Simulation summary

According to r2SCAN+rVV10, tetragonal Ti₅Te₄(110) deposited on fcc copper(100), coincidence cell 2 has an interface separation energy of 1.53 J m⁻², a shortest interatomic distance across the interface of 2.56 Å and a contact potential difference of -0.868 eV.

At the r2SCAN meta-GGA level, BiReO₄ in Cmcm shows a stiffness matrix element C11 of 465 GPa, a stiffness matrix element C12 of 83.5 GPa, a stiffness matrix element C13 of 114 GPa, a stiffness matrix element C22 of 201 GPa, a stiffness matrix element C23 of 73.6 GPa and a stiffness matrix element C33 of 224 GPa.

According to r2SCAN+rVV10, cubic barium zirconate (100) deposited on cubic hafnium oxide (111) has an interface separation energy of 1.65 J m⁻², a shortest interatomic distance across the interface of 2.00 Å and an interface dipole (ID) of -1.37 eV.

At the r2SCAN+rVV10 level, Ag₂GaTe₃ in Cc shows a compression modulus of 50 GPa.

At the r2SCAN+U level, Mg2MnGa2V3O2(PO4)4(OH)F in Pm shows a computed energy gap of 1.23 eV.

At the r2SCAN meta-GGA level, HfPd₂Pt in Cmcm shows an optical reflectivity R at 450 nm of 60 %, an optical reflectivity R at 550 nm of 55 %, an optical reflectivity R at 633 nm of 52 % and an optical reflectivity R at 650 nm of 52 %.

According to r2SCAN meta-GGA, Pd₈AuTe₂ in C2/m has a number of 4d electrons per palladium atom in filled states of 9.3, a centre of gravity of the occupied Pd 4d states with respect to the Fermi energy of -2.58 eV, a number of 5d electrons per gold atom in filled states of 9.7, a centre of gravity of the occupied Au 5d states with respect to the Fermi energy of -3.91 eV, a number of 5s electrons per tellurium atom in filled states of 1.7 and a centre of gravity of the occupied Te 5s states with respect to the Fermi energy of -12.44 eV.

According to r2SCAN meta-GGA, FrSc₅S₈ in C2/m has a distance to the convex hull of 0.0 meV per atom, a volumetric mass density of 3.58 g/cm³ and a formation energy with SOC of -2.162 eV per atom.